Computed values

Crystal & Symmetry & Theory & Remark & Result \\
\hline
Ag$_3$PS$_4$ & Pmn2$_1$, #31 & HSE06 & - & magnetic moment 0.00 μB/formula unit \\
Cs$_3$RbTe$_4$ & Pmc2$_1$, #26 & r²SCAN+rVV10 & - & magnetic moment 0.00 μB per formula unit \\
AgNiO3 & Cmmm & r2SCAN & - & net moment 0.00 μB/formula unit \\
Bi$_2$CdO$_6$ & Pnnm, #58 & r2SCAN & - & magnetic moment 0.00 μB/formula unit \\
Ta$_6$AuIn & Pm$\bar{3}$, #200 & r2SCAN & the magnetic order is undecided & net magnetic moment 1.49 μB/formula unit \\
MnGeS$_3$ & C222$_1$, #20 & r²SCAN+rVV10 & - & total magnetic moment per formula unit 0.00 μB \\
Li2GaAlO4 & C2/m & r2SCAN & - & magnetic moment per formula unit 0.00 μB \\
RbSrCl3 & P4/mmm & r²SCAN+rVV10 & - & magnetic moment 0.00 μB per formula unit \\
Li$_2$ThTe$_3$ & C2/m, #12 & HSEsol & - & total spin moment 0.00 μB per formula unit \\
CdCuMnO$_4$ & Cmcm, #63 & PBE+U & another spin order may be lower & magnetic moment per formula unit 2.00 μB \\
Co$_3$Cu & P$\bar{6}$m2, #187 & r2SCAN & another spin order may be lower & magnetic moment 5.28 μB per formula unit \\
CdNiO2 & R-3m & r²SCAN+U & - & magnetic moment 0.00 μB per formula unit \\
WReFe$_2$B$_2$ & Pmn2$_1$, #31 & r2SCAN & - & magnetic moment per formula unit 0.00 μB \\
CeY$_2$In$_3$ & P4/mmm, #123 & PBEsol+U+SOC & another spin order may be lower & magnetic moment per formula unit 0.80 μB \\
NiCo2TiO6 & R3 & r²SCAN-L & another spin order may be lower & net magnetic moment 2.0 μB/formula unit \\
RbGaSi7P2 & P21/c & HSE06 & - & total magnetic moment 0.00 μB/formula unit \\
MoCrB$_4$ & P3m1, #156 & r2SCAN & - & total magnetic moment 0.1 μB/formula unit \\
Hf$_3$GeO$_7$ & R3m, #160 & PBE & - & magnetic moment 0.00 μB/formula unit \\
B2 TiCo & - & r2SCAN & - & net magnetisation 0.89 μB per formula unit \\
MnAs & P6$_3$/mmc, #194 & LDA & - & net moment per formula unit 1.94 μB \\
Tl2GaTe3O12 & R-3m & r2SCAN & - & magnetic moment 1.00 μB/formula unit \\
Sr$_2$UNiO$_6$ & Fm$\bar{3}$m, #225 & PBEsol+U & another spin order may be lower & net magnetisation 2.0 μB per formula unit \\
BaMnPBi & I4/mmm, #139 & revPBE & - & magnetic moment 0.00 μB per formula unit \\
NaMgBr$_2$Cl & Pnma, #62 & r2SCAN & - & total spin moment 0.00 μB per formula unit \\
Mn$_{2}$YO$_{4}$ & C2/c & PBE+U & not the ground state & magnetic moment 9.00 μB/formula unit \\
Ca$_4$Nb$_2$O$_9$ & P3c1, #158 & r2SCAN & - & net magnetic moment 0.00 μB/formula unit \\
IrO2F2 & Cc & r2SCAN & - & total magnetic moment 0.00 μB per formula unit \\
LiLaO$_2$ & P4/mmm, #123 & r2SCAN & - & magnetic moment per formula unit 0.00 μB \\
TiCr$_6$Mn$_2$ & C2/m, #12 & r2SCAN & - & total magnetic moment 0.00 μB per formula unit \\
MnFe$_3$O$_2$(PO$_4$)$_2$ & P$\bar{1}$, #2 & r²SCAN+U & - & net magnetic moment 1.00 μB per formula unit \\
BaSrNiO$_3$ & Imm2, #44 & PBE & - & total magnetic moment 0.14 μB per formula unit \\
defect chalcopyrite ZnGa2S4 & I-4 & r2SCAN & - & magnetic moment per formula unit 0.00 μB \\